Compound, Symmetry, Theory, Remark, Result
LiCuP6O16, P1, r²SCAN+rVV10, -, volume of the conventional unit cell 280.8 Å³; number of formula units Z 1; volume per atom 11.70 Å³
Sr2NbSnO6, P4/mmm, optB88-vdW, -, cell volume V (10 atoms) 139.8 Å³
Sr2Zn2SnN4, R-3m, DFT-r2SCAN, -, cell volume (hexagonal axes) 374.2 Å³; number of atoms in the cell 27
NbW7, P4/mmm, DFT-PBEsol, -, cell volume V 126.9 Å³; number of atoms in the cell 8; volume per atom 15.87 Å³
Ta3PdZn2, P4/mmm, rVV10, -, cell volume V 98.22 Å³; number of formula units Z 1
α-Ti, P63/mmc, MEAM (force field), -, volume of the unit cell (2 atoms) 34.70 Å³
Sn3Ge2, P-1, DFT-r2SCAN, -, unit cell volume 601.0 Å³; number of formula units Z 4
Tl2SbTe, P4/mmm, DFT-r2SCAN, -, volume of the unit cell (4 atoms) 123.7 Å³
Ba3SrO4, Cmmm, DFT (LDA), -, cell volume V 306.6 Å³; number of atoms in the cell 16
NiTe, R3m, DFT-r2SCAN, -, unit cell volume (hexagonal axes) 344.4 Å³; number of formula units Z 9
MgCdTeS, Cm, OFR2, -, unit cell volume (16 atoms) 446.7 Å³
Y6GaP2S3, C2/m, DFT-r2SCAN, -, unit-cell volume (24 atoms) 542.4 Å³
In3GaTe2Se2, Cm, rVV10, -, volume of the conventional unit cell (16 atoms) 526.8 Å³
columbite TiO2, -, DFT-r2SCAN, -, unit cell volume 122.5 Å³; number of atoms in the cell 12
Nb2GaC, R-3m, DFT-PBEsol, -, unit cell volume (hexagonal axes) 171.7 Å³; number of atoms in the cell 12; volume per atom 14.31 Å³
Li3Zr16Zn29, R32, DFT-r2SCAN, -, "unit cell volume (hexagonal axes, Z = 3) 2393 Å³"
Au3In3S3TeSe2, Cm, DFT-r2SCAN, doubtful: this method may have relaxed the cell to another structure than the given one, conventional cell volume (24 atoms) 673.5 Å³
Hg4P6N12S, I-43m, PET-OMat-S (machine-learned potential), -, unit cell volume (Z = 2) 634.9 Å³
tetragonal CdP2, -, DFT-HSE06, -, cell volume 562.8 Å³; number of atoms in the cell 24
WSeO6, P6/mmm, PET-OMAD-S (machine-learned potential), -, conventional cell volume (Z = 3) 328.2 Å³; volume per atom 13.68 Å³
PdTi8Ge4Te8, R-3m, DFT-r2SCAN, -, conventional cell volume (hexagonal axes) 1414 Å³; number of atoms in the cell 63
RbW2O6, Fd-3m, PET-OMAD-S (machine-learned potential), -, volume of the unit cell (72 atoms) 1102 Å³
LaCmCl6, P-6, DFT-PBEsol, -, cell volume 198.6 Å³; number of atoms in the cell 8; volume per atom 24.82 Å³
Tl3Mg2F7, I4/mmm, DFT-r2SCAN, -, unit cell volume 432.0 Å³; number of atoms in the cell 24; volume per atom 18.00 Å³